Calculated properties

1. TiSrSi2O7 [Cmcm, No. 63]: r²SCAN pressure derivative of the highest mode frequency 8.0 cm-1/GPa, −∂ln ν/∂ln V for the topmost phonon mode 0.63, lowest mode Grüneisen constant from 50 cm-1 upwards -0.8, volumetric elastic modulus 98 GPa
2. Ti3Cu4Si2 [P-62m], (10-10) surface, 5.2 Å film: PBEsol workfunction 3.78 eV
3. Nb2ZrTiS4Se4 [C2/m]: r2SCAN+D3(BJ)-ATM E_f -1.31 eV atom⁻¹
4. Zn3TeS2 [Cc, No. 9]: r²SCAN Te-site Vzz -3.78 ×10²¹ V/m², electric field gradient asymmetry η at the tellurium nucleus 0.45
5. Ni2ZnO4 [I41/a, No. 88], (110) facet, outermost layer a half-occupied layer of Zn, subsurface O: r²SCAN γ_surf 1.21 J/m^2
6. Sc6Ru5Sn [Immm]: r²SCAN total DOS at the Fermi energy calculated with SOC 0.31 per eV per atom
7. SrCa5S6 [C2/m], La on Ca's site, site 4g at 0 0.33 0, in the growth that favours it most: r2SCAN with HSE06 band edges (remark: further charges may be stable) E_f(q = +1, EF = E_VBM) -2.58 eV, E_f(q = 0, EF = E_VBM) 0.80 eV
8. NbTaSrBa3O9 [P3m1, No. 156], biaxially strained by +2% in the (0001) plane: evGW@r2SCAN computed band gap 5.35 eV